{"compound": "ordered Mo0.5W1.5N", "space_group": "Pmm2", "method": "r²SCAN", "density of states within about 0.4 eV of the Fermi energy [states/eV per atom]": 0.342, "ω_max(Γ) of the simulation cell [cm^-1]": 582.3, "mixing energy relative to Mo2N and W2N in the Pmmn structure [meV atom⁻¹]": 3.993}